In3Au8Sr3 (No. 12); r2SCAN; gold 5d occupation number per atom: 9.7; Au 5d-band center vs. E_F (occupied states): -4.63 eV; indium 5s occupation number per atom: 1.4; In 5s-band center vs. E_F (occupied states): -5.78 eV; indium 5p occupation number per atom: 2.5; In 5p-band center vs. E_F (occupied states): -3.09 eV
C6H10EuN3O11P2 (C2/c); r²SCAN+rVV10; C44: 12.2 GPa; C55: 20.9 GPa; C66: 4.2 GPa; C15: -15.7 GPa; C25: 4.3 GPa; C35: -6.2 GPa
Ni3Au (P63/mmc), on the lattice of Ni3In; r²SCAN+rVV10; calculated energy band gap: 0.00 eV
UBaLiTe3 (No. 63); r²SCAN+rVV10; principal EFG component V_zz at the Li site: -0.03 ×10²¹ V/m²; principal EFG component V_zz at the Ba site: -3.15 ×10²¹ V/m²; asymmetry parameter of the electric field gradient at Ba: 0.43; Ba quadrupolar coupling constant C_Q (absolute value): 18.0 MHz; highest zero-field quadrupole resonance frequency of the Ba nuclei: 9.28 MHz